Au2Ni3Sn2 intermetallic in R-3m, No. 166 by HISS+SOC -> volume 15.3 Å³/atom
Ca3SiO4Br2 in P-1, (010) surface, 14.6 Å film by GGA-PBEsol -> surface ionization energy 6.02 eV
VGa2Al in I-4m2 by r2SCAN meta-GGA -> quadrupole coupling size (Al) 3.40 MHz, highest NQR line (Al) 1.02 MHz
hexagonal cadmium selenide (10-10) deposited on trigonal BaMg2Sb2 (0001) by r2SCAN+rVV10 -> work of separation 0.68 J/m², shortest distance across 2.57 Å, interface dipole 1.29 eV
sodium beryllium selenide (Na2BeSe2) in Ibam, No. 72 by diffusion Monte Carlo on cohesion (with LDA's fixed nodes, against r2SCAN) -> correction by diffusion Monte Carlo to the cohesive energy -0.03 eV per atom
yttrium copper oxide (Y2Cu2O5) in Pnma, No. 62 by PBEsol+DMFT at 600 K -> magnetic ions' share of the states at the poorer edge of the gap by DMFT, taken as 0 if there is no gap or a wide band sets it 44 %
nickel manganese tin oxide (NiMn2SnO6) in P1, No. 1 by r2SCAN+U -> field gradient Vzz (Ni) -2.14 ×10²¹ V/m², field gradient's asymmetry (Ni) 0.59, quadrupole coupling size (Ni) 8.40 MHz, highest NQR line (Ni) 4.44 MHz, field gradient Vzz (Sn) 4.42 ×10²¹ V/m², field gradient's asymmetry (Sn) 0.84
vanadium selenide (V5Se4) in I4/m, No. 87 by GGA-PBEsol -> bulk modulus 127 GPa